Calculated properties

We ran r²SCAN on BaSiN2 (Cmce, orthorhombic) (at 600 K) and found that its lattice thermal conductivity κ_L of an individual 100 nm crystallite along the a axis is 4.6 W/(m K), its lattice thermal conductivity along the b axis within a single 100 nm grain is 1.4 W/(m K) and its c-axis lattice thermal conductivity of a single 100 nm grain is 4.3 W/(m K).

When VMo5B4 (P4/m, tetragonal) is calculated with r²SCAN, the E_form is -0.51 eV/atom.

We ran r²SCAN+rVV10 shifted to the HSE06 gap on KNaHfCl6 (P-31c, trigonal) and found that its long-wavelength index of refraction is 1.68, its optical permittivity ε_opt is 2.83, its index of refraction at 589 nm is 1.71, its long-wavelength Δn is 0.003, its 589 nm birefringence is 0.002 and its Abbe no. is 34.

We ran r²SCAN+rVV10 on gamma-indium(II) selenide and found that its specific heat c at T = 300 K is 0.248 kJ/(kg K).

When Hf5Ru6In (Immm, orthorhombic) is calculated with r²SCAN, the avg. Bader charge (Hf) is 1.60 e, the avg. Bader charge (Ru) is -1.39 e and the avg. Bader charge (In) is 0.34 e.

We ran r²SCAN+rVV10 on Tl2ZrI4Br2 (C2/m, monoclinic) and found that its absolute value of the nuclear quadrupole coupling constant of bromine is 65.1 MHz and its highest NQR transition frequency for Br is 32.6 MHz.

When Ba2SrAl (P4/mmm, tetragonal) is calculated with r²SCAN, the stiffness matrix element C11 is 29.9 GPa, the stiffness matrix element C12 is 8.0 GPa, the stiffness matrix element C13 is 9.7 GPa, the stiffness matrix element C33 is 16.9 GPa, the stiffness matrix element C44 is 10.9 GPa and the stiffness matrix element C66 is 12.7 GPa.

We ran r²SCAN on TaV2Ir (P4_2/mmc, tetragonal) and found that its free-carrier plasma energy without interband screening is 3.72 eV, its lowest plasmon energy is 10.60 eV, its −ε′/ε″ (633 nm) is 0.12, its absorptance averaged over the solar spectrum in the opaque limit is 34 %, its fraction of daylight transmitted by a 10-nm-thick film is 11 % and its width of the photon-energy range with hyperbolic dispersion is 0.00 eV.

When Sr2TiO(PO4)2 (Cc, monoclinic) is calculated with r²SCAN, the electric field gradient V_zz at Ti is -9.51 ×10²¹ V/m², the (V_xx − V_yy)/V_zz at the Ti site is 0.04, the absolute value of the nuclear quadrupole coupling constant of titanium is 56.8 MHz and the highest NQR transition frequency for Ti is 12.2 MHz.

When Bi2Se2S (Pnma, orthorhombic) is calculated with r²SCAN+rVV10, the hole density-of-states effective mass is 1.5 m_e, the N_v at 300 K is 4.6e+19 per cm³ and the energy spacing of the two uppermost valence bands is 0.10 eV.

When Ru3Ir (P6_3/mmc, hexagonal) is calculated with r²SCAN, the average volume per atom is 13.7 Å^3/atom.

When a substitutional Ga impurity at the Si site (GaSi) (next to 3 Mo, 5 Si and 2 W) in W3MoGe2Si6 (C2/m, monoclinic) (1 in 18) is calculated with HSE06 (remark: doubtful: it includes the strain energy of another functional's geometry), the substitutional energy is 0.52 eV.